iron silicide (Fe7Si6) (R-3, no. 148), double counting: fixed, bands: r2scan, kelvin: 600 | r²SCAN+DMFT at 600 K with a fixed double counting | change in resistivity ρ on lowering the assumed scattering rate from Γ to Γ/10: 1 % | S²σ (paramagnetic, DMFT, T = 600 K): 1.2 μW/(cm K²) | κ_el (DMFT, PM phase, T = 600 K): 3.3 W/m·K
copper platinum oxide (CuPtO2) (Pmmm, no. 47), double counting: fixed, bands: r2scan, kelvin: 600 | r²SCAN+DMFT at 600 K with a fixed double counting | change in resistivity ρ on lowering the assumed scattering rate from Γ to Γ/10: 87 %